| Crystal | Space group | Case | Method | Result |
|---|---|---|---|---|
| ordered Mg0.125Cd0.125Zn0.75S | P-42m | neutral vacancy on the sulfur sublattice (VS) (next to 1 Mg and 3 Zn), 32 atoms per supercell, pure elements as reference | GGA-PBEsol | formation energy 3.73 eV |
| NaBi | P63/mmc | - | GGA-PBEsol | mean Fermi velocity 4.145 10⁵ m/s |
| La2BaSe4 | I-42d | - | r2SCAN meta-GGA | refractive indices for light polarised (across c) 2.742; refractive indices for light polarised (along c) 2.702 |
| MnTaTi | Imma | - | r2SCAN meta-GGA | plasma frequency 3.52 eV; rms Fermi velocity 3.81 ×10⁵ m/s; resistivity times mean free path 16.5 ×10⁻¹⁶ Ω m²; lowest plasma frequency 2.95 eV; highest plasma frequency 4.17 eV; resistivity times mean free path along best axis 12.3 ×10⁻¹⁶ Ω m² |
| LaInSe2 | R-3m | - | r2SCAN+rVV10 | distance to the next valence band 1.56 eV |
| ordered Ba0.5Sr0.5Au5 | Pmmm | - | r2SCAN meta-GGA | states at the Fermi level per eV per atom of its element (Ba 5d) 0.59; states at the Fermi level per eV per atom of its element (Sr 4d) 0.45; states at the Fermi level per eV per atom of its element (Au 5d) 0.10 |
| Cd4SnSe5 | I4/mmm | - | r2SCAN meta-GGA | lowest optical phonon at the zone centre (negative if imaginary) 34.33 cm⁻¹ |
| FrK2NbO4 | I-42m | +4.5% shear strain between [110] and [001] | GGA-PBEsol | computed smallest direct gap 3.692 eV |